Simulation summary

Calculations on FeMnCuS4(001) (space group P4122) (top layer Cu, then S and, on the other side, top layer S, then MnFeS2) with r2SCAN yield a surface energy γ̄ (mean of top and bottom surfaces) of 0.49 J/m2 and a mean tensile surface stress averaged over in-plane directions of 1.2 N/m. With r2SCAN+rVV10, we obtain for ordered Sr0.75Ca0.25Se (space group Cmmm) (at T = 600 K) a median MFP of heat-carrying phonons of 18 nm, a median group velocity vg of the heat carriers of 2.2 km s⁻¹ and a thermal-conductivity-weighted median phonon lifetime of 8.1 ps.